DFT results

Task: estimate the r²SCAN result for the beryllium boride BeB2 (P63mc).
Answer: r2SCAN logarithmically averaged phonon energy ħω_log 73.1 meV, r2SCAN London penetration depth λL in the clean limit 55 nm, r2SCAN superconducting coherence length in the clean limit 829 nm, r2SCAN superconducting gap anisotropy on the Fermi surface 124 % and twice the first moment of the Eliashberg function α²F(ω) in r2SCAN 2964 meV²

Task: estimate the r²SCAN result for Ti2GaN MAX phase.
Answer: r2SCAN logarithmically averaged phonon energy ħω_log 28.2 meV and twice the first moment of the Eliashberg function α²F(ω) in r2SCAN 414 meV²